Formula  Space group  Case  Method  Remark  Result
CsRhSe2O8  P-3  -  r²SCAN  -  energy above hull 0.0 meV/atom; cohesive energy 3.80 eV/atom; density 4.43 g/cm³
TaInSr2O6  P21/c  O vacancy defect (v_O), reduced coordinates (0.33, 0.23, 0.04), position 4e  HSE  further charges may be stable  transition level above valence band (+2/+1) 3.20 eV; transition level below conduction band (+2/+1) 2.65 eV; transition level above valence band (+1/0) 3.22 eV; transition level below conduction band (+1/0) 2.63 eV
chalcopyrite copper gallium sulfide  I-42d  -  r2SCAN+rVV10  -  net magnetic moment 0.00 μB/atom
Si3N4 glass  -  Zr dopant on a Si site (Zr_Si)  HSE  this method missed its lab check in oxides; a learned potential made the glass; often inside a band  standard deviation over sites of the vertical level above valence band (charge 0 to -1) 0.20 eV
ordered Cd0.25Zn0.75O  P-43m  -  PET-OMAD-S (machine-learned potential)  -  lowest optical phonon at the zone centre (negative if imaginary) 96.94 cm⁻¹; mean lattice thermal conductivity at 300 K 16.41 W/(m K); mean lattice thermal conductivity at 300 K with a single isotope of each element 17.54 W/(m K)
Ag3SeF  R3  -  r²SCAN  -  elastic constant (C11) 76.2 GPa; elastic constant (C12) 52.7 GPa; elastic constant (C13) 34.5 GPa; elastic constant (C33) 42.8 GPa; elastic constant (C44) 12.2 GPa; elastic constant (C14) 4.0 GPa
BiYRb2Se4  P2/m  600 K  r2SCAN+rVV10  -  frequency below which heat is carried in 100 nm grains (50%) 44 cm-1; frequency below which heat is carried in 100 nm grains (90%) 109 cm-1
Ni5AlB2  Immm  -  r²SCAN  -  nearest neighbours (Ni–B) 2.00 Å; nearest neighbours (Ni–Al) 2.52 Å
Au6CaSi2  P4/mmm  -  optB88-vdW  -  density of states within about 0.4 eV of the Fermi level 0.305 states/eV per atom
BiRhZr  F-43m  -  HSE  -  theoretical band gap 1.34 eV
Ag3SbS4  I-42m  -  r2SCAN + spin-orbit coupling  The undoped crystal's own electrons and holes change the coefficient by 10 μV/K or more up to 10¹⁹ per cm³ at 600 K and up to 10¹⁹ at 900 K, and the second set's often at heavier doping and lower temperature too. Those values, of which some even have their sign reversed, hang on the gap, and on giving electrons and holes the same relaxation time. r2SCAN usually makes a gap too narrow. HSE06 gives these bands a gap of 1.16 eV  undoped conductivity over relaxation time (a, 300 K) 0.00021 ×10¹⁸ per Ω m s; undoped conductivity over relaxation time (a, 600 K) 0.065 ×10¹⁸ per Ω m s; undoped conductivity over relaxation time (a, 900 K) 0.52 ×10¹⁸ per Ω m s; undoped conductivity over relaxation time (c, 300 K) 0.00020 ×10¹⁸ per Ω m s; undoped conductivity over relaxation time (c, 600 K) 0.063 ×10¹⁸ per Ω m s; undoped conductivity over relaxation time (c, 900 K) 0.51 ×10¹⁸ per Ω m s
Cd3Te2Se  Cc  Li dopant on a Cd site (Li_Cd), Wyckoff position 4a at (0, 0.08, 0), chemical potentials most favourable to the defect  r2SCAN+rVV10 with HSE06 band edges  -  formation energy with Fermi level at valence band top (charge 0) 1.05 eV; formation energy with Fermi level at valence band top (charge -1) 1.11 eV
CsH6I3  P-1  -  r2SCAN+rVV10  -  mean Bader basin volume (Cs) 40.8 Å³; mean Bader basin volume (H) 8.6 Å³; mean Bader basin volume (I) 53.7 Å³
scheelite lutetium orthovanadate  -  -  G₀W₀@r2SCAN (with r2SCAN's spin-orbit coupling added)  -  theoretical least direct gap by G0W0 with spin-orbit coupling 4.52 eV; theoretical excess of the least direct gap over the band gap by G0W0 with spin-orbit coupling 0.00 eV
InAu6Mg  P-6m2  -  optB88-vdW  doubtful  density of states within about 0.4 eV of the Fermi level 0.342 states/eV per atom
EuHgPb  P63mc  (10-10) surface, 4.3 Å film  PET-OMat-S (machine-learned potential)  -  surface energy 0.58 J/m2
Ti3Hf2N4  P-3m1  -  r2SCAN+DMFT at 600 K, paramagnetic  -  mass enhancement by DMFT 1.20; electronic heat capacity coefficient γ by DMFT, per formula unit 8.7 mJ/(mol K²); largest instantaneous local moment along one axis by DMFT 1.50 μB; paramagnet's largest lasting local moment along one axis by DMFT 0.10 μB; paramagnet's gap by DMFT 0.0 eV
CuMnHfS4  Imma  at 300 K  r²SCAN  -  median free path (heat carriers) 85 nm; median speed (heat carriers) 2.5 km/s; median lifetime (heat carriers) 27 ps
MgNaRbO2  C2/c  (001)-plane biaxial strain: +3%  GGA-PBEsol  -  lowest optical phonon at the zone centre (negative if imaginary) 43.49 cm⁻¹; mean electronic relative permittivity 3.096; long-wavelength refractive index (mean over directions) 1.760
MoZrSi  Pnma  -  r2SCAN+rVV10  -  formation energy -0.78 eV/atom
Au4GaSn  Cmc21  -  r²SCAN  -  interband ε2 (0.5 eV) 147; interband ε2 (0.75 eV) 100; interband ε2 (1 eV) 69; interband ε2 (1.25 eV) 45; interband ε2 (1.5 eV) 31; interband ε2 (2 eV) 17
IrNaRb3O4  C2/c  -  r²SCAN  -  volume 20.8 Å³/atom
YWN3  C2/c  Y on W's site  HSE  -  transition level above valence band (+3/+2) 0.62 eV; transition level below conduction band (+3/+2) 2.75 eV; transition level above valence band (+2/+1) 1.80 eV; transition level below conduction band (+2/+1) 1.58 eV; transition level above valence band (+1/-3) 2.05 eV; transition level below conduction band (+1/-3) 1.32 eV
Mg8Y3Ca  P3m1  -  r²SCAN  -  states at the Fermi level 0.76 per eV per atom
KFr5Br6  C2/m  -  r2SCAN+rVV10  -  field gradient Vzz (K) 0.22 ×10²¹ V/m²; field gradient's asymmetry (K) 0.19; quadrupole coupling size (K) 0.326 MHz; highest NQR line (K) 0.164 MHz
Zr2Zn3  Fdd2  -  r2SCAN+SOC  doubtful: it includes the strain energy of another functional's geometry  formation energy -0.29 eV/atom
Ca2Al3  Immm  -  GGA-PBEsol  -  phonon-limited resistivity at 300 K 21.4 μΩ cm
NbHfMgC  P2/m  -  r²SCAN  -  elastic Debye temperature 376.8 K
SrZn2F6  C2/m  +1.2% biaxial strain in the (001) plane  r²SCAN  -  lowest optical phonon at the zone centre (negative if imaginary) 76.87 cm⁻¹; mean electronic relative permittivity 2.143; long-wavelength refractive index (mean over directions) 1.464
PdMgCa2Sr  P4/mmm  -  r²SCAN  -  formation energy -0.28 eV/atom
LaRu2B2  Fddd  (111) surface  RPBE  -  adsorption energy of O by RPBE -1.54 eV
Mn4MgSi8O22  P-1  -  r2SCAN+U shifted to the HSE06 gap  -  refractive index at 589 nm (at 32° from a) 0.25; refractive index at 589 nm (at 45° from b) 1.66; refractive index at 589 nm (at 51° from b) 1.71